DFT results

compound, symmetry, theory, result
α-cristobalite GeO2, #92, PBE+D3(BJ), unit cell volume (12 atoms) 175.8 Å³; volume per atom 14.65 Å³
Cs6O(AsO4)Br, #216, r2SCAN+rVV10, unit cell volume 1553 Å³; number of atoms in the cell 52; volume per atom 29.86 Å³
Kr, #229, r2SCAN+D3(BJ), conventional cell volume (2 atoms) 94.93 Å³
Tl2Np2TiSe6, #12, r2SCAN+rVV10, volume of the unit cell (Z = 2) 646.8 Å³